Calculations on Sn3CGe2 (P3m1) with DFT-r2SCAN yield a unit cell volume (Z = 1) of 146.4 Å³.
With DFT-PBEsol, we obtain for IrRh₂Fe₃Pt₂ intermetallic (Fmmm) a unit cell volume (Z = 4) of 428.2 Å³ and a volume per atom of 13.38 Å³.
Calculations on the molybdenum gallium aluminum carbide Mo₄GaAlC₂ (P6̄m2) with DFT-r2SCAN yield a unit cell volume of 105.8 Å³ and a number of atoms in the cell of 8.
With DFT-r2SCAN, we obtain for K2BeO2 (P21/c) a unit cell volume of 317.0 Å³, a number of atoms in the cell of 20 and a volume per atom of 15.85 Å³.
Calculations on Ca15MgGe16N32 (I-4) with r²SCANh yield a unit cell volume (Z = 2) of 1663 Å³.
With r²SCAN+rVV10, we obtain for HoNi5B2 (Immm) a unit cell volume of 173.1 Å³, a number of atoms in the cell of 16 and a volume per atom of 10.82 Å³.
Calculations on SnGeSSe (Pmc2₁) with rev-vdW-DF2 yield a unit cell volume of 193.3 Å³, a number of atoms in the cell of 8 and a volume per atom of 24.16 Å³.
With DFT-r2SCAN, we obtain for the potassium magnesium neptunium oxide K₂MgNp₃O₁₂ (C2/m) a unit cell volume (36 atoms) of 629.6 Å³.
Calculations on Zn₅S₃Se₂ (Cm) with SevenNet-0 (machine-learned potential) yield a unit cell volume of 430.7 Å³, a number of atoms in the cell of 20 and a volume per atom of 21.53 Å³.
Calculations on Na3Al3Sb4 (I-43d) with r²SCAN+rVV10 yield a unit cell volume of 1006 Å³ and a number of atoms in the cell of 40.
Calculations on Mg₄Sn₃ intermetallic (Immm) with SevenNet-0 (machine-learned potential) yield a unit cell volume (14 atoms) of 335.0 Å³.
Calculations on the indium gallium antimonide In₂GaSb₃ (Cmc2₁) with DFT-PBE yield a unit cell volume (Z = 4) of 820.6 Å³.
Calculations on Cu3AuIn8 (Pm-3m) with rMS-RPBEl yield a unit cell volume (Z = 1) of 259.9 Å³.
With DFT-r2SCAN, we obtain for WC-type VN (P6̄m2) a unit cell volume of 16.98 Å³ and a number of atoms in the cell of 2.
Calculations on La4Sb3 (I-43d) with DFT-r2SCAN yield a unit cell volume of 918.6 Å³ and a number of atoms in the cell of 28.
Calculations on Y₂OsGa₃ intermetallic (P6₃/mmc) with DFT-r2SCAN yield a unit cell volume (Z = 2) of 222.1 Å³ and a volume per atom of 18.51 Å³.
With DFT-PBEsol, we obtain for SrAg₂Cu intermetallic (R3m) a unit cell volume (hexagonal axes, 12 atoms) of 271.3 Å³.
With DFT-r2SCAN, we obtain for Mg₂Cd₂Se₃S (Imm2) a unit cell volume of 338.8 Å³, a number of formula units Z of 2 and a volume per atom of 21.18 Å³.
With DFT-PBEsol, we obtain for the yttrium boride YB₆ (Pm3̄m) a unit cell volume (7 atoms) of 67.73 Å³.
With DFT-r2SCAN, we obtain for Ge₅S₂Se₃ (C2/m) a unit cell volume of 422.2 Å³ and a number of formula units Z of 2.
With GFN1-xTB (tight binding), we obtain for Ti (I4/mmm) a unit cell volume (2 atoms) of 36.91 Å³.
Calculations on MgTiPt2 (Pmmn) with DFT-r2SCAN yield a unit cell volume (Z = 2) of 123.8 Å³ and a volume per atom of 15.48 Å³.
Calculations on In₆GaPAs₆ (Imm2) with DFT-PBE yield a unit cell volume (28 atoms) of 792.5 Å³.
Calculations on the ruthenium palladium phosphide RuPdP (F4̄3m) with DFT-r2SCAN yield a unit cell volume of 171.7 Å³ and a number of formula units Z of 4.